With HSE06 with spin–orbit coupling, we obtain for mobile electrons in IrSiS [P21/c] a Seebeck coefficient (1e+18 cm⁻³ doping, 600 K) of -710 uV/K, a Seebeck coefficient (1e+19 cm⁻³ doping, 600 K) of -512 uV/K, a Seebeck coefficient (1e+20 cm⁻³ doping, 600 K) of -315 uV/K and a Seebeck coefficient (1e+21 cm⁻³ doping, 600 K) of -129 uV/K.
With r2SCAN+U, we obtain for Tl4PuO5 [I4/m] an E_above_hull of 91 meV/atom and a calculated density of 9.85 g/cm³.